{"compound": "MgIn2Te4", "space_group": "P-42m", "method": "r2SCAN+rVV10, averaged at 300 K", "avg. m_h* [m₀]": 0.77}
{"compound": "rhombohedral ordered Sn1.5Ge1.5As4", "space_group": "R3", "method": "HSE06", "remark": "doubtful: the step to a band edge, which was taken from another method's bands, may not hold here", "calculated min. direct gap [eV]": 0.370}
{"compound": "tetragonal RbSn2IBr4", "space_group": "I4/mcm", "method": "r2SCAN+rVV10", "magnetic moment [μ_B/atom]": 0.00}
{"compound": "monoclinic NaGe2VO6", "space_group": "C2/c", "method": "r2SCAN+U", "mass density [g/cm³]": 4.52}
{"compound": "monoclinic Sc3InAlGaN6", "space_group": "Cm", "method": "PBE0", "calculated E_g [eV]": 3.16}
{"compound": "monoclinic K2NbO3(OH)", "space_group": "Pm", "method": "at 0 K, r2SCAN", "maximum clamped Pockels coefficient r^S [pm/V]": 78.55, "n³r^S in the optimum orientation [pm/V]": 611.1, "maximum clamped EO figure of merit n³r/ε_r (ε_r in the field direction) [pm/V]": 14.02}
{"compound": "monoclinic La2CrO2I4", "space_group": "P2_1/m", "method": "r2SCAN+U", "largest local moment [μ_B]": 3.77, "saturation magnetic polarisation J_s [T]": 0.00, "energy advantage of parallel spin alignment over the best alternative arrangement [meV per magnetic atom]": -4}
{"compound": "rhombohedral KSc3Bi2Te2", "space_group": "R-3m", "method": "PBEsol", "formation enthalpy [eV per atom]": -0.98}
{"compound": "Hf2CuAuIn2", "space_group": "P-4m2", "method": "r2SCAN", "mean atomic volume [A^3/atom]": 20.9}
{"compound": "half-Heusler ScAuSn", "space_group": "F-43m", "method": "HSE06", "calculated E_g [eV]": 0.58}
{"compound": "tetragonal K3Co4O8", "space_group": "P-4", "method": "r2SCAN+U", "largest local moment [μ_B]": 2.89, "saturation magnetic polarisation J_s [T]": 0.05, "energy advantage of parallel spin alignment over the best alternative arrangement [meV per magnetic atom]": -365.9}
{"compound": "O1-NiO2", "space_group": "P-3m1", "method": "a learned potential", "energy difference E_alt − E_crystal for the most stable alternative structure found by a search (both relaxed solely with a machine-learning potential) [meV/atom]": -15}
{"compound": "rhombohedral RbK2Au3Sb2", "space_group": "R-3m", "method": "HSE06", "calculated E_g^dir [eV]": 1.48}
{"compound": "tetragonal BaLaGaO4", "space_group": "I4mm", "system": "neutral O-site vacancy (next to 1 Ga), simulation box of 35 atoms", "method": "PBE", "calculated largest energy gap near the Fermi level [eV]": 2.104, "calculated highest occupied to lowest unoccupied eigenvalue gap [eV]": 2.104}
{"compound": "tetragonal HfGeO4", "space_group": "I4_1/a", "method": "HSE06@PBE", "calculated E_g [eV]": 6.21}
{"compound": "BaEuO2", "space_group": "Fd-3m", "method": "PBE", "mass density [g/cm³]": 7.18, "formation energy with respect to competing phases [meV/atom]": 23, "E_coh [eV per atom]": 5.15, "DOS(E_F) [per eV per atom]": 0.85}
{"compound": "monoclinic NaAg2BiCl6", "space_group": "C2/m", "method": "r2SCAN+rVV10", "formation enthalpy [eV per atom]": -1.17}
{"compound": "rhombohedral SrBe2(PO4)2", "space_group": "R3", "method": "r2SCAN", "mean atomic volume [A^3/atom]": 12.8}
{"compound": "trigonal SiTe2", "space_group": "P-3m1", "system": "two-dimensional crystal, 2 ML", "method": "PBE+D3(BJ)", "cleavage energy E_cl [J/m2]": 0.45}
{"compound": "palmierite-type Ba3V2O8", "system": "O self-interstitial", "method": "r2SCAN", "E_b of one added O atom [eV]": -0.90, "lattice volume expansion due to a single oxygen interstitial [Å³]": 2.8, "total magnetic moment of the cell with one extra O atom relative to the pristine cell [μ_B]": 0.00}
{"compound": "rhombohedral InAlO3", "space_group": "R-3c", "system": "fixed YAlO3 cell", "method": "r2SCAN", "direction-averaged hole mass m_h (harmonic mean) [m₀]": 0.799}
{"compound": "WS2", "system": "neutral S-on-W antisite in a sheet, 36-atom supercell, W-rich conditions", "method": "PBEsol", "E_f [eV]": 7.37}
{"compound": "monoclinic Ba2SrZr2O7", "space_group": "C2/m", "method": "r2SCAN", "mass density [g/cm³]": 5.80, "E_coh [eV per atom]": 6.56}
{"compound": "BiCl3", "system": "two-dimensional crystal", "method": "PBE0@PBE", "calculated min. direct gap [eV]": 5.072}